Simulation summary

NbLaBa$_2$O$_6$ (Fm$\bar{3}$m) by r2SCAN shifted to the HSE06 gap → energy at which direct absorption first reaches 10 per micrometre 5.54 eV, coefficient of direct absorption for 589 nm light 0.00 per μm, photovoltaic efficiency limit of a 0.5 μm film from direct optical transitions 0.0 %
ZnTiIrGa (F-43m) by GGA-PBEsol (remark: without LO-TO splitting) → top zone-centre optical mode 256 cm⁻¹
Zr$_8$C$_5$O$_4$ (C2/m) by r²SCAN → formation enthalpy -1.94 eV/atom
WSe2 (P-6m2), holes by r2SCAN + spin-orbit coupling (remark: The undoped crystal's own electrons and holes change the coefficient by 10 μV/K or more up to 10¹⁸ per cm³ at 900 K, and the second set's often at heavier doping and lower temperature too. Those values hang on the gap, and on giving electrons and holes the same relaxation time. r2SCAN usually makes a gap too narrow. HSE06 gives these bands a gap of 1.42 eV) → absolute Seebeck coefficient S(T = 900 K) at doping level N = 1e+18 cm⁻³ 610 μV K⁻¹, absolute Seebeck coefficient S(T = 900 K) at doping level N = 1e+19 cm⁻³ 474 μV K⁻¹, absolute Seebeck coefficient S(T = 900 K) at doping level N = 1e+20 cm⁻³ 282 μV K⁻¹, absolute Seebeck coefficient S(T = 900 K) at doping level N = 1e+21 cm⁻³ 107 μV K⁻¹